First-principles data

formula	symmetry	method	result
CdZn2F6	P42/mnm	r2SCAN	volume of the unit cell 228.4 Å³; number of formula units Z 2
MgGa2GeO6	No. 148	BLYP	volume of the unit cell (hexagonal axes) 330.8 Å³; number of atoms in the cell 30
Na2Li2CaP2	No. 166	r2SCAN	volume of the unit cell (hexagonal axes) 409.3 Å³; number of atoms in the cell 21
Au3PoO6	No. 12	r2SCAN	volume of the unit cell 297.4 Å³; number of formula units Z 2; volume per atom 14.87 Å³
AcPt2Si2	No. 129	r2SCAN	volume of the unit cell (Z = 2) 192.1 Å³
RuMoN2	No. 166	WC	volume of the unit cell (hexagonal axes, 12 atoms) 116.4 Å³; volume per atom 9.698 Å³
HgScGaI6	No. 149	r2SCAN+rVV10	volume of the unit cell (9 atoms) 340.3 Å³
antimony selenobromide (SbSeBr)	No. 160	r2SCAN+D3(BJ)	volume of the unit cell (hexagonal axes) 271.7 Å³; number of formula units Z 3; volume per atom 30.19 Å³
barium monoferrite (BaFe2O4)	No. 36	HSE06	volume of the unit cell (56 atoms) 873.0 Å³
ZrMoN2	No. 156	PET-OMAD-S (machine-learned potential)	volume of the unit cell 130.4 Å³; number of atoms in the cell 12; volume per atom 10.86 Å³
Y2ScN3	Immm	r2SCAN+SOC	volume of the unit cell (Z = 2) 163.2 Å³
MnSnO3	R3c	r2SCAN+U	volume of the unit cell (hexagonal axes) 354.6 Å³; number of atoms in the cell 30
Te	Cmmm	PBE	volume of the unit cell 129.8 Å³; number of atoms in the cell 4; volume per atom 32.44 Å³
Ta4Rh3	P6/mmm	PBEsol	volume of the unit cell 111.4 Å³; number of atoms in the cell 7
IrSiO4	P21	r2SCAN	volume of the unit cell (Z = 8) 540.0 Å³
CsCN5O2	Cc	r2SCAN	volume of the unit cell 599.6 Å³; number of atoms in the cell 36
Cr3NiSb4	P-3m1	PBEsol	volume of the unit cell (Z = 1) 149.7 Å³
KMnSiO2F4	P-1	r2SCAN+U	volume of the unit cell (Z = 8) 1129 Å³
R-niobium pentoxide	-	r2SCAN	volume of the unit cell 196.4 Å³; number of atoms in the cell 14
Hf3C2N	No. 164	vdW-DF-C09	volume of the unit cell (Z = 1) 72.43 Å³; volume per atom 12.07 Å³
Pb4AsI5	No. 12	BLYP	volume of the unit cell (Z = 2) 925.3 Å³; volume per atom 46.26 Å³
LiTiO3	No. 99	r2SCAN	volume of the unit cell (5 atoms) 57.76 Å³
Ni3AuIn2	No. 191	PBEsol	volume of the unit cell 98.03 Å³; number of atoms in the cell 6; volume per atom 16.34 Å³
Pt4AuZn3	I4/mmm	PBEsol	volume of the unit cell 233.1 Å³; number of atoms in the cell 16